Simulation summary

MgV₁₁H₈ (P4/mmm, no. 123); DFT-PBE; unit cell volume: 186.0 Å³; number of atoms in the cell: 20; volume per atom: 9.300 Å³
CoGe2 (Cmce); DFT-HSE06; unit cell volume: 333.2 Å³; number of formula units Z: 8; volume per atom: 13.88 Å³
BaThSc₂OsGeN (P4/nmm, no. 129); DFT-r2SCAN; unit cell volume: 311.6 Å³; number of atoms in the cell: 14
CrSn2O6 (P42/mnm); DFT-r2SCAN; cell volume: 202.5 Å³; number of formula units Z: 2
Sc₂Mo₃GeB₂ (I4̄2m, no. 121); DFT-r2SCAN; unit-cell volume: 454.1 Å³; number of formula units Z: 4; volume per atom: 14.19 Å³
CO₂ (P6₂22, no. 180); DFT-PBE; volume of the unit cell: 74.06 Å³; number of atoms in the cell: 9
KNaGa₂H₈ (R3̄m, no. 166); r2SCAN+rVV10; unit cell volume (hexagonal axes): 460.1 Å³; number of formula units Z: 3
Lu2PBi (R-3m); PET-OMat-S (machine-learned potential); volume of the conventional unit cell (hexagonal axes): 303.0 Å³; number of atoms in the cell: 12
Th2PbBi (R-3m); DFT-r2SCAN; unit cell volume (hexagonal axes, Z = 3): 410.3 Å³; volume per atom: 34.19 Å³
HfNiPb (F4̄3m, no. 216); DFT-PBE; cell volume: 240.6 Å³; number of atoms in the cell: 12
chalcopyrite AgGaS₂ (I4̄2d, no. 122); DFT-PBE; volume of the conventional unit cell (16 atoms): 357.4 Å³
CuAg₂Sn (C2/m, no. 12); DFT-r2SCAN; volume of the unit cell: 138.4 Å³; number of formula units Z: 2
Ti₂Ta₄C₃As₃ (C2/c, no. 15); DFT-r2SCAN; volume of the unit cell: 664.3 Å³; number of formula units Z: 4
BeCdSnSiP₄ (I4̄, no. 82); DFT-r2SCAN; volume of the unit cell (16 atoms): 331.9 Å³; volume per atom: 20.75 Å³
Mo₃InTe₃ (P6₃/m, no. 176); DFT-r2SCAN; unit cell volume: 367.8 Å³; number of formula units Z: 2; volume per atom: 26.27 Å³
CaMnReO₈ (Cm, no. 8); r2SCAN+rVV10; conventional cell volume (Z = 2): 322.8 Å³
low kalsilite (KAlSiO₄); r2SCAN+rVV10; conventional cell volume: 198.5 Å³; number of formula units Z: 2
CuNiSb (F-43m); DFT-HSE06; unit cell volume (Z = 4): 193.1 Å³
La₄HfZr₃O₁₄ (R3̄m, no. 166); MACE-MPA-0 (machine-learned potential); cell volume (hexagonal axes): 961.9 Å³; number of formula units Z: 3
TiRuBi₂O₈ (Amm2, no. 38); SevenNet-0 (machine-learned potential); cell volume V (24 atoms): 325.8 Å³
K₂Mg₂SbBi (P2₁/m, no. 11); DFT-HSE06; cell volume V (12 atoms): 394.4 Å³; volume per atom: 32.87 Å³
LaScRhSi₂ (I4̄m2, no. 119); PET-MAD-S 1.6 (machine-learned potential); conventional cell volume (Z = 2): 196.1 Å³
KNaSe₃ (Cmc2₁, no. 36); DFT-r2SCAN; conventional cell volume: 587.6 Å³; number of formula units Z: 4; volume per atom: 29.38 Å³
CoGaTaS5 (P3m1); r2SCAN+rVV10; volume of the unit cell (8 atoms): 147.1 Å³
Ta₃Pd₂ (I4/mmm, no. 139); DFT-r2SCAN; unit-cell volume: 167.0 Å³; number of formula units Z: 2
Zr4C2O (C2/m); DFT-r2SCAN; unit cell volume: 203.5 Å³; number of atoms in the cell: 14
CoCu₅ (P4/mmm, no. 123); DFT-PBEsol; cell volume V: 67.19 Å³; number of formula units Z: 1
Be₂PbS₃ (P3̄m1, no. 164); DFT-PBEsol; unit cell volume: 95.49 Å³; number of formula units Z: 1
Al₂RuO₆ (P4₂/mnm, no. 136); DFT-r2SCAN; cell volume: 169.9 Å³; number of atoms in the cell: 18
SrCr2C2 (I4/mmm); DFT-r2SCAN; unit-cell volume: 145.5 Å³; number of formula units Z: 2; volume per atom: 14.55 Å³
Ca₆AlGa₃As₈ (P1, no. 1); DFT-r2SCAN; cell volume: 436.4 Å³; number of atoms in the cell: 18
Sr4SbTe2Cl (I4/mmm); DFT-r2SCAN; unit-cell volume: 582.6 Å³; number of atoms in the cell: 16; volume per atom: 36.42 Å³